When WCoPt2 in Cmcm is calculated with PBEsol, the cell volume is 221.6 Å³ and the number of atoms in the cell is 16.

When Sn2SSe in R-3m is calculated with PET-OMat-S (machine-learned potential), the unit cell volume (hexagonal axes) is 316.4 Å³ and the number of formula units Z is 3.

We ran HSE06 on CoGeW in P63mc, hexagonal and found that its volume of the conventional unit cell (6 atoms) is 80.63 Å³ and its volume per atom is 13.44 Å³.

We ran r2SCAN on ordered Hf0.25Ti0.75Se2 in P1, triclinic and found that its cell volume V is 252.9 Å³ and its number of atoms in the cell is 12.